crystal & symmetry & functional & cell volume [Å³] & number of formula units Z & volume per atom [Å³] \\
\hline
SnGe6S3Te4 & Cm & PBEsol & 675.8 & 2 & 24.14 \\